Computed values

| Formula | Space group | System | Method | Remark | Result |
|---|---|---|---|---|---|
| cubic Ge (110) with a rhombohedral CaCN2 (11-20) overlayer | - | - | r²SCAN+rVV10 with HSE06 band edges | - | VBM of CaCN2 relative to Ge -2.56 eV; CBM of CaCN2 relative to Ge 1.62 eV |
| FeCoP | P-62m | - | r2SCAN | - | formation energy from the elements -0.30 eV per atom |
| AlNiS2 | I212121, orthorhombic | - | r²SCAN+U and HSE06 | signs depend on the cell's orientation | piezoelectric matrix element d14 (strain-charge form) 2.6 pC/N; piezoelectric matrix element d16 (strain-charge form) -4.2 pC/N; piezoelectric matrix element d21 (strain-charge form) 1.1 pC/N; piezoelectric matrix element d22 (strain-charge form) -3.3 pC/N; piezoelectric matrix element d23 (strain-charge form) 1.1 pC/N; piezoelectric matrix element d25 (strain-charge form) 2.6 pC/N |
| Tl2AlF5 | Cmcm | electrons | HSE06 with spin–orbit coupling | - | maximum power factor per unit relaxation time (PF/τ) at 300 K 6.8 ×10¹⁰ W/(m K² s); maximum power factor per unit relaxation time (PF/τ) at 600 K 20 ×10¹⁰ W/(m K² s); maximum power factor per unit relaxation time (PF/τ) at 900 K 35 ×10¹⁰ W/(m K² s) |
| IrSi on CdTe(110) | - | - | r2SCAN | - | interfacial energy σ 1.63 J m⁻² |
| 14H-carborundum | P3m1, trigonal | - | r2SCAN | signs depend on the cell's orientation | nonlinear optical coefficient d33 10.9 pm/V; nonlinear optical coefficient d31 -5.69 pm/V; nonlinear optical coefficient d22 0.00 pm/V |
| CuTaS3 | Pnma | - | r2SCAN | - | mh* (∥ a) 0.84 mₑ; hole effective mass along b 1.7 mₑ; hole effective mass along the c axis 7.8 mₑ |
| Al4ZnPt3La2 | P-4m2, tetragonal | - | r2SCAN | - | shear modulus μ 25.1 GPa; Young's modulus 70.1 GPa; lateral contraction ratio ν 0.40; calculated density 8.76 g/cm³; bulk modulus 114 GPa; universal anisotropy index A^U 0.97 |
| Mn5Si0.75Ge2.25 | P63/mcm, hexagonal | statistically disordered mixed crystal | r2SCAN | - | mixing enthalpy 4.6 meV atom⁻¹; regular-solution interaction parameter 0.065 eV per shared site; net spin moment ms 1.86 μ_B/atom; calculated density 7.00 g/cm³; volume expansion relative to Vegard's rule -0.2 % |
| PtAgF5 | C2/c, monoclinic | - | r2SCAN | - | shear modulus μ 13.9 GPa; Young's modulus 37.0 GPa; lateral contraction ratio ν 0.34; calculated density 6.02 g/cm³; bulk modulus 34.4 GPa; universal anisotropy index A^U 1.5 |
| YAlSi2 | P-3m1 | (10-12) surface, ending in Al over YSi2 | r2SCAN | - | surface relaxation Δz of the outer Al atoms (relative to the slab center, outward positive) -0.28 Å |
| Co–Fe–B metallic glass (57 at.% Co, 28 at.% Fe and 15 at.% B) | - | - | r2SCAN | a learned potential made the glass | mass density (ρ) 8.13 g/cm³ |